Within PBEsol+DMFT, tetragonal GaNi₅P (P4/mmm, no. 123) ((100) in-plane biaxial strain of -1%) is found to have an electronic heat capacity coefficient γ of 3.304 mJ/(mol K²).
monoclinic IrCo₅Te₁₂ (C2/m, no. 12) was studied in r²SCAN+rVV10, where its energy above hull equals 45 meV/atom, its cohesive energy equals 3.65 eV/atom, its states at Fermi level equals 0.45 per eV per atom, its unenhanced Sommerfeld coefficient equals 19.1 mJ/(mol K²), its density equals 7.95 g/cm³ and its formation energy with spin-orbit coupling equals -0.170 eV/atom.
Within PBEsol+DMFT, D022 Ni₃Nb (uniaxial strain ε = -2% along [001]) is found to have an electronic heat capacity coefficient γ of 4.724 mJ/(mol K²).
Within r²SCAN, harmonic, cubic Rb₂WO₆Te (P2₁3, no. 198) is found to have a ratio of the lowest phonon gap's upper edge to its lower (1 if there is no gap) by r2SCAN of 1.05, a zero-point energy by r2SCAN of 56.2 meV per atom and a vibrational entropy at 298 K by r2SCAN of 277 J/(mol K).